Computed values

## WMoN (No. 12)
SevenNet-0 (machine-learned potential) results
cell volume V (12 atoms): 146.4 Å³

## LaScBr₄Cl₂ (No. 6)
PET-OMat-S+D3(BJ) (machine-learned potential) results
cell volume V: 228.8 Å³
number of atoms in the cell: 8
volume per atom: 28.60 Å³

## MgAl2S4 (P-3m1)
r²SCAN+rVV10 results
cell volume V: 143.6 Å³
number of formula units Z: 1

## SrCa₃Sb₈ (No. 8)
DFT-PBEsol results
cell volume V: 673.0 Å³
number of formula units Z: 2

## C₂H₈Cl₂N₄S₂Zn (No. 2)
MACE-MPA-0+D3(BJ) (machine-learned potential) results
cell volume V (Z = 2): 503.8 Å³
volume per atom: 13.26 Å³

## Pb₄CdSe₂STe₂ (No. 8)
DFT-HSE06 results
cell volume V (Z = 4): 1176 Å³

## HfTiBrCl₇ (No. 1)
PBE+D3(BJ) results
cell volume V (10 atoms): 266.3 Å³
volume per atom: 26.63 Å³

## Nb₅Fe (No. 123)
DFT-PBEsol results
cell volume V: 97.82 Å³
number of atoms in the cell: 6

## LiTa3O8 (P21/c)
DFT-HSE06 results
cell volume V: 550.6 Å³
number of formula units Z: 4
volume per atom: 11.47 Å³

## HfTiMo2N2 (Pm)
DFT (LDA) results
cell volume V: 73.64 Å³
number of atoms in the cell: 6

## hcp yttrium (No. 194)
PET-OMAD-S (machine-learned potential) results
cell volume V (2 atoms): 62.66 Å³

## YCu (No. 221)
PBE+D3 results
cell volume V: 40.28 Å³
number of atoms in the cell: 2

## AlSe (aluminum monoselenide) (No. 160)
HSE06+D3 results
cell volume V (hexagonal axes, Z = 6): 286.6 Å³
volume per atom: 23.88 Å³

## CuReO₄ (copper(I) perrhenate) (No. 227)
PBEsol+U results
cell volume V (48 atoms): 652.0 Å³

## HfFeIrGa (No. 216)
TM results
cell volume V: 229.9 Å³
number of atoms in the cell: 16

## Ba2Zn2PAsO (Cm)
SevenNet-l3i5 (machine-learned potential) results
cell volume V (14 atoms): 319.1 Å³
volume per atom: 22.80 Å³

## Y₄S₃O₃ (No. 30)
DFT-r2SCAN results
cell volume V: 417.6 Å³
number of formula units Z: 2
volume per atom: 20.88 Å³

## Ca2Ni4B4ON (Cmmm)
DFT-r2SCAN results
cell volume V: 250.3 Å³
number of atoms in the cell: 24
volume per atom: 10.43 Å³

## Y₄AsS₃ (No. 139)
DFT-r2SCAN results
cell volume V: 352.6 Å³
number of formula units Z: 2

## CoNi3Al4 (Im-3m)
MEAM (force field) results
cell volume V: 190.2 Å³
number of formula units Z: 2

## Pd₃B (No. 182)
TM results
cell volume V: 104.4 Å³
number of atoms in the cell: 8

## CsPdH₃ (No. 194)
DFT-HSE06 results
cell volume V (Z = 2): 184.6 Å³
volume per atom: 18.46 Å³

## SnPtTe₄ (No. 12)
optB88-vdW results
cell volume V (Z = 2): 362.6 Å³
volume per atom: 30.22 Å³

## Zn₂SnS₄ (No. 121)
DFT-r2SCAN results
cell volume V: 315.6 Å³
number of atoms in the cell: 14

## Y₆Al₇ (No. 166)
DFT-r2SCAN results
cell volume V (hexagonal axes): 877.1 Å³
number of formula units Z: 3
volume per atom: 22.49 Å³

## ZnAl2Se4 (I-4)
PET-OMAD-S (machine-learned potential) results
cell volume V: 329.4 Å³
number of formula units Z: 2

## YGe₃N₃ (No. 5)
DFT-r2SCAN results
cell volume V: 1753 Å³
number of formula units Z: 16

## Mg₃HfTi₂N₆ (No. 12)
DFT-r2SCAN results
cell volume V: 245.8 Å³
number of atoms in the cell: 24

## MoReS₄ (No. 187)
PBE+D3(BJ) results
cell volume V (Z = 1): 102.1 Å³

## CsMgPo3 (Cmcm)
r²SCAN+rVV10 results
cell volume V (20 atoms): 802.2 Å³

## Nb2Te2S (P21/m)
r²SCAN+rVV10 results
cell volume V: 226.5 Å³
number of atoms in the cell: 10
volume per atom: 22.65 Å³

## Lu5YO9 (P3m1)
DFT-r2SCAN results
cell volume V: 192.3 Å³
number of formula units Z: 1